Ta<sub>3</sub>TeI<sub>3</sub>Br<sub>4</sub> in P3m1, No. 156 by hybrid DFT (HSE06) -> theoretical energy gap 1.44 eV
Ca<sub>2</sub>ZnO<sub>2</sub>Br<sub>2</sub> in C2/m, No. 12 by hybrid DFT (HSE06) -> theoretical energy gap 4.93 eV
AgH in P63mc by GW (G0W0@PBEsol) -> theoretical energy gap 1.39 eV
CsY<sub>5</sub>S<sub>8</sub> in C2/m, No. 12 by DFT-PBEsol -> theoretical energy gap 1.99 eV
Pd<sub>4</sub>GeSi in Pnma, No. 62 by DFT (r2SCAN) -> theoretical energy gap 0.00 eV
antiperovskite Mn<sub>3</sub>ZnN by MS2 -> theoretical energy gap 0.00 eV
AgGa<sub>3</sub>Cr<sub>8</sub>Se<sub>16</sub> in P-4m2, No. 115 by hybrid DFT (HSE06) -> theoretical energy gap 0.00 eV
ZnPt(CN)4 in P42/mcm by hybrid DFT (HSE06) -> theoretical energy gap 5.52 eV